crystal	space group	method	mean Bader charge on lanthanum atoms [e]	mean Bader charge on cobalt atoms [e]	mean Bader charge on indium atoms [e]
tetragonal LaCoIn5	P4/mmm, #123	DFT-r2SCAN	1.22	-0.45	-0.15